At the AM05 level, Ni₂AgCu₃ (P4/mmm, tetragonal) (remark: doubtful: it includes the strain energy of another functional's geometry) shows a formation energy of 0.08 eV/atom.
According to rev-vdW-DF2, SiS₂ (Pna2₁, orthorhombic) has a wavenumber of the lowest-lying optical phonon at the Brillouin zone centre (negative if imaginary) of 93.89 cm-1, an orientation-averaged phonon thermal conductivity at 300 K of 6.457 W m⁻¹ K⁻¹ and a direction-averaged lattice contribution to the thermal conductivity at 300 K with every element isotopically pure of 6.524 W m⁻¹ K⁻¹.
At the r2SCAN+U level, Sc₂VMoO₆ (R3, rhombohedral) (at T = 600 K) shows a frequency at 50% cumulative lattice thermal conductivity for 100 nm grains of 105 cm-1 and a frequency at 90% cumulative lattice thermal conductivity for 100 nm grains of 259 cm-1.
According to DFT (PBEsol), MgAsF₅ (Immm, orthorhombic) (remark: without LO-TO splitting) has an ω_max(Γ) of 758 cm-1.
At the r2SCAN+rVV10 with HSE06 band edges level, a Re(0001)/ilmenite-type CaSnO₃(0001) Schottky contact (remark: this method failed a lab check: a barrier's change between two metals on one substrate) shows a barrier height ΦBn of -0.157 eV and a barrier height ΦBp of 4.96 eV.
According to r2SCAN meta-GGA, Li₂CsCl₃ (Immm, orthorhombic) (with the lattice vectors of Li₂TlCl₃) has a wavenumber of the lowest-lying optical phonon at the Brillouin zone centre (negative if imaginary) of 32.92 cm-1.
At the r2SCAN + SOC level, n-type conduction in black As (remark: The undoped crystal's own electrons and holes change the coefficient by 10 μV/K or more up to 10¹⁸ per cm³ at 300 K, up to 10¹⁹ at 600 K and up to 10²⁰ at 900 K, and the second set's often at heavier doping and lower temperature too. Those values hang on the gap, and on giving electrons and holes the same relaxation time. r2SCAN usually makes a gap too narrow. HSE06 gives these bands a gap of 0.28 eV) shows a largest ratio of power factor to scattering time at 300 K with a thermopower of at least 100 μV/K in magnitude of 2.8 ×10¹⁰ W/(m K² s) and a largest ratio of power factor to scattering time at 600 K with a thermopower of at least 100 μV/K in magnitude of 32 ×10¹⁰ W/(m K² s).
At the DFT-LDA level, AsS (P6₃/mmc, hexagonal) (at 4.5 GPa) shows a DOS within ~0.2 eV of EF of 0.439 states/eV per atom.